With r²SCAN, we obtain for Na2Ca3Si3O10 (C2/c) a single-axis rms displacement u$_{rms}$ (Na, 0 K) of 0.065 Å, a single-axis rms displacement u$_{rms}$ (Ca, 0 K) of 0.048 Å, a single-axis rms displacement u$_{rms}$ (Si, 0 K) of 0.042 Å and a single-axis rms displacement u$_{rms}$ (O, 0 K) of 0.058 Å. With HSE06 + spin-orbit coupling, we obtain for conduction electrons in triclinic C$_{2}$H$_{8}$Li$_{2}$N$_{10}$O$_{3}$ (P-1) (remark: The electrons are so heavy that they may hop rather than move in bands, which the calculation assumes) a thermoelectric power at 300 K and a carrier density of 1e+18 cm⁻³ of -678 μV/K, a thermoelectric power at 300 K and a carrier density of 1e+19 cm⁻³ of -479 μV/K, a thermoelectric power at 300 K and a carrier density of 1e+20 cm⁻³ of -281 μV/K and a thermoelectric power at 300 K and a carrier density of 1e+21 cm⁻³ of -81 μV/K. With GGA-PBEsol, we obtain for tetragonal intermetallic LaCu$_{2}$Ga$_{2}$ (I4/mmm) (remark: without LO-TO splitting) a highest phonon wavenumber at q = 0 (without LO–TO splitting) of 213 cm^-1. Calculations on Tl2MgGeSe4 (I-42m) with r2SCAN+rVV10 yield a mean Bader charge on thallium atoms of 0.57 e, a mean Bader charge on magnesium atoms of 1.64 e, a mean Bader charge on germanium atoms of 1.01 e and a mean Bader charge on selenium atoms of -0.95 e. With r²SCAN, we obtain for KHg2InF8 (P-1) a distance between the nearest indium and fluorine atoms of 2.07 Å, a distance between the nearest mercury and fluorine atoms of 2.09 Å and a distance between the nearest potassium and fluorine atoms of 2.55 Å. Calculations on tetragonal Ba$_{2}$Rh$_{4}$Sb$_{3}$As (P-4m2) with r²SCAN yield a V$_{zz}$ at the Ba nucleus of -0.89 ×10²¹ V/m², a quadrupole asymmetry parameter for barium of 0.91, a magnitude of C$_{Q}$(Ba) of 5.10 MHz, a position of the highest-frequency peak in the barium NQR spectrum of 2.88 MHz, a V$_{zz}$ at the As nucleus of -12.6 ×10²¹ V/m² and a quadrupole asymmetry parameter for arsenic of 0.00. Calculations on Fd-3m Pd13Te3(100) on Cmce KO(010) with r2SCAN+rVV10 (remark: this method failed a lab check: work of separation) yield a separation work of 0.83 J/m2. Calculations on monoclinic Na$_{4}$CdP$_{2}$ (sodium cadmium phosphide) (Cc) with HSE yield a calculated E$_{g}$ (direct) of 1.23 eV. Calculations on hexagonal LiBaSb (lithium barium antimonide) (P6$_{3}$/mmc) with r2SCAN + spin-orbit coupling (remark: The undoped crystal's own electrons and holes change the coefficient by 10 μV/K or more up to 10¹⁸ per cm³ at 900 K, and the second set's often at heavier doping and lower temperature too. Those values hang on the gap, and on giving electrons and holes the same relaxation time. r2SCAN usually makes a gap too narrow. HSE06 gives these bands a gap of 1.04 eV) yield an intrinsic S at 600 K of -16 μV/K and an intrinsic S at 900 K of -30 μV/K. With r²SCAN, we obtain for Y2IrCu (Fm-3m) an atomic volume of 20.2 Å³ per atom. With GGA-PBEsol, we obtain for monoclinic Ag$_{2}$SiTe$_{3}$ (C2/c) a lowest zone-center optical phonon frequency (negative if imaginary) of -32.42 cm^-1. With r2SCAN with HSE06 band edges, we obtain for Zr on the La site in tetragonal LaZnSbO (P4/nmm) (in the growth that favours it most) an E$_{form}$ at the VBM (q = +1) of 0.77 eV, an E$_{form}$ at the VBM (q = 0) of 1.32 eV and an E$_{form}$ at the VBM (q = -1) of 2.31 eV. Calculations on rhombohedral intermetallic Y$_{3}$Ir$_{8}$Cu (R3m) with r²SCAN yield an unscreened intraband plasma energy of 3.13 eV, a smallest principal Drude plasma energy ħω_p of 2.97 eV, a localised surface plasmon Q factor (−ε$_{1}$/ε$_{2}$) for 633 nm light of 0.31, a solar absorptance of an opaque sample of 33 %, a visible light transmittance of a 10 nm film of 13 % and a hyperbolic bandwidth of 0.00 eV. With r²SCAN, we obtain for hexagonal intermetallic GdMgIn (P-62m) a logarithmic volume derivative of the magnetic moment of 0.05 and a bulk modulus −V(∂P/∂V) of 55.8 GPa. With AM05, we obtain for tetragonal intermetallic ZnRh$_{2}$Pt (I4/mmm) a mean magnitude of the group velocity on the Fermi surface of 1.957 10⁵ m/s. With r2SCAN with HSE06 band edges, we obtain for a N monovacancy in monoclinic SrMgP$_{3}$O$_{2}$N$_{5}$ (P2$_{1}$/c) (site 4e at 0.32 0.02 0.7, in the growth that favours it most) (remark: further charges may be stable) a midgap formation energy of 2.31 eV.